r2SCAN meta-GGA predicts that Sr5Zn3 [P4/mmm] has an ε″ (interband, 0.5 eV) of 56, an ε″ (interband, 0.75 eV) of 32, an ε″ (interband, 1 eV) of 20, an ε″ (interband, 1.25 eV) of 15, an ε″ (interband, 1.5 eV) of 15 and an ε″ (interband, 2 eV) of 7.0.
r2SCAN meta-GGA predicts that the (100) surface of Sr2CoAuN [P4/mmm] (SrCoN termination above SrAu) has a work function Φ of 2.61 eV.
r2SCAN meta-GGA predicts that Ac4AsS3 [I4/mmm] has a bulk resistivity at room temperature of 19.2 μΩ·cm.
BLYP predicts that a neutral I interstitial in AcHgO6I [P312] (27-atom cell) has a calculated maximum gap around the Fermi energy of 0.542 eV and a calculated HOMO-LUMO energy gap ΔE_HL of 0.268 eV.
r2SCAN+U predicts that Na2AgUCl8 [P2/m] has a main component V_zz of the EFG tensor at Na of 0.75 ×10²¹ V/m², a η_Q(Na) of 0.03, an absolute value of the nuclear quadrupole coupling constant of sodium of 1.88 MHz, a highest nuclear quadrupole resonance frequency of sodium of 0.939 MHz, a main component V_zz of the EFG tensor at Ag of -15.4 ×10²¹ V/m² and a η_Q(Ag) of 0.24.
r2SCAN+U gives Mg2CoO4 [Fd-3m] an incompressibility of 164 GPa.
SevenNet-l3i5 (machine-learned potential) gives SiNbO4 [I-4m2] an E_form of -2.32 eV per atom.
DFT-LDA gives the (100) surface of Al2PAs [Pmn21] (7.9-Å-thick slab) (remark: doubtful: it includes the strain energy of another functional's geometry) a surface energy of 0.88 J/m².
r2SCAN meta-GGA predicts that Mo7C2 [P-3m1] has a density of 9.39 g/cc, a formation energy with respect to competing phases of 236 meV per atom, a cohesive energy of 5.92 eV per atom and a N(E_F) of 0.86 per eV per atom.
r2SCAN meta-GGA predicts that HoZn [Pm-3m] has a reflectance at a wavelength of 450 nm of 49 %, a reflectance at a wavelength of 550 nm of 51 %, a reflectance at a wavelength of 633 nm of 50 % and a reflectance at a wavelength of 650 nm of 50 %.
HSE06 hybrid DFT predicts that KEuPS4 [Pnma] has a calculated lowest direct bandgap of 2.24 eV.
r2SCAN+SOC predicts that C17H16N2 [P-1] has a SOC-induced valence-band spin splitting of 0.00 meV, a spin-splitting coefficient α_VB of 0.00 eV Å, a conduction-band spin splitting of 0.00 meV and a conduction-band spin-splitting coefficient α of 0.00 eV Å.